1. CsAc2CuS4 [Cmcm], element: Cu: PBEsol, harmonic PBEsol rms displacement of Cu along one axis at 298 K 0.138 angstrom